When Zr6PdTe2 (P-62m) is calculated with DFT (r2SCAN), the mean atomic volume is 22 Å3/atom.
When tetragonal Cu3GeTe4 (I-42m) is calculated with r2SCAN+rVV10, the mean atomic volume is 26 Å3/atom.
When Y2CuAs (Amm2) is calculated with DFT (r2SCAN), the mean atomic volume is 22 Å3/atom.
We ran DFT (r2SCAN) on rhombohedral Fe7Rh6 (R-3) and found that its mean atomic volume is 13 Å3/atom.